When Y vacancy in double perovskite Ba2YSbO6 (space group Fm-3m) (in the growth that favours it most) is calculated with r²SCAN with HSE06 band edges, the ΔE_f(q = +1) with the Fermi energy at the VBM is 3.21 eV, the ΔE_f(q = 0) with the Fermi energy at the VBM is 4.50 eV, the ΔE_f(q = -2) with the Fermi energy at the VBM is 6.82 eV and the ΔE_f(q = -3) with the Fermi energy at the VBM is 8.08 eV.